monoclinic TlScSiS4 in C2/m / DFT (r2SCAN) / volume of the conventional unit cell: 709.2 Å³ / number of formula units Z: 4
AgHg2InSe2S2 in P1 / PET-OMAD-S (machine-learned potential) / volume of the conventional unit cell: 419.5 Å³ / number of formula units Z: 2 / volume per atom: 26.22 Å³
polar orthorhombic zirconium(IV) oxide / r²SCAN+rVV10 / volume of the conventional unit cell: 135.7 Å³ / number of formula units Z: 4
orthorhombic Ca2Au2Ga in Immm / DFT (r2SCAN) / volume of the conventional unit cell: 230.8 Å³ / number of formula units Z: 2
orthorhombic BaCa3Cu in Cmcm / DFT-PBE / volume of the conventional unit cell: 781.0 Å³ / number of atoms in the cell: 20
BaSb2O6 in P-31m / DFT (r2SCAN) / volume of the conventional unit cell (9 atoms): 142.3 Å³
hexagonal boron monophosphide in P63/mmc / r²SCAN+rVV10 / volume of the conventional unit cell (Z = 2): 64.56 Å³
Mg8GeSi3O16 in P-4m2 / DFT (r2SCAN) / volume of the conventional unit cell: 266.6 Å³ / number of atoms in the cell: 28
monoclinic PbGe24Si11O72 in P2 / DFT (r2SCAN) / volume of the conventional unit cell: 1638 Å³ / number of formula units Z: 1
K2LiSb in R3m / DFT-PBEsol (remark: doubtful: two programs disagree under PBEsol) / volume of the conventional unit cell (hexagonal axes, 12 atoms): 386.4 Å³ / volume per atom: 32.20 Å³
monoclinic Mg3ZnW4N8 in C2/m / DFT (r2SCAN) / volume of the conventional unit cell: 312.1 Å³ / number of formula units Z: 2
orthorhombic Y4B in Pmmn / DFT (r2SCAN) / volume of the conventional unit cell: 1097 Å³ / number of atoms in the cell: 40
monoclinic NiAg5In4 in C2/m / PET-OMat-S (machine-learned potential) / volume of the conventional unit cell: 426.2 Å³ / number of formula units Z: 2
K2TeBr6 in P4/mnc / DFT (r2SCAN) / volume of the conventional unit cell: 618.2 Å³ / number of formula units Z: 2
rhombohedral KLuTe2 in R-3m / DFT-PBEsol / volume of the conventional unit cell (hexagonal axes, Z = 3): 398.0 Å³
LuCl3 in Cmcm / r²SCAN+rVV10 / volume of the conventional unit cell (16 atoms): 365.6 Å³